Simulation summary

Task: estimate the DFT-PBEsol result for Mg3GeC2N6 [C2/m] (remark: doubtful: the cell and its end members may not have kept one structure).
Answer: mixing energy relative to MgCN2 and MgGeN2 in the R-3m structure 202.5 meV atom⁻¹